First-principles data

With PBEsol, we obtain for RbLiCuAs (space group No. 11) a volume of the conventional unit cell (8 atoms) of 200.9 Å³. Calculations on Nb4Rh (space group No. 87) with vdW-DF-cx yield a conventional cell volume (Z = 2) of 168.4 Å³ and a volume per atom of 16.84 Å³. Calculations on Co4Ni4Si3Ge (space group No. 6) with PET-OMat-S (machine-learned potential) yield a unit cell volume of 132.3 Å³ and a number of atoms in the cell of 12. With PBE+D3(BJ), we obtain for HfNbSe4 (space group P2/m) a cell volume (6 atoms) of 132.9 Å³. Calculations on C4H14CdCl4N2 (space group P21/c) with r²SCAN+rVV10 yield a unit cell volume of 524.0 Å³ and a number of formula units Z of 2. Calculations on CsAu3In4 (space group P4/mmm) with r2SCAN yield a cell volume V of 212.6 Å³ and a number of formula units Z of 1. Calculations on AuCuIn2Se4 (space group I-4) with BEEF-vdW yield a conventional cell volume (16 atoms) of 443.8 Å³. Calculations on NaLiGeF6 (space group P312) with r2SCAN yield a unit cell volume of 106.4 Å³ and a number of formula units Z of 1. With PBE+U, we obtain for YMnTeO6 (space group No. 15) a volume of the unit cell (36 atoms) of 461.9 Å³. Calculations on Ba2IrH5 (space group I4mm) with PBEsol yield a unit cell volume of 251.7 Å³ and a number of atoms in the cell of 16. With PBEsol, we obtain for In2NAs (space group P3m1) a volume of the unit cell of 85.05 Å³, a number of formula units Z of 1 and a volume per atom of 21.26 Å³. Calculations on α-cristobalite GeO2 (space group No. 92) with r²SCAN-L yield a unit-cell volume of 171.7 Å³ and a number of formula units Z of 4.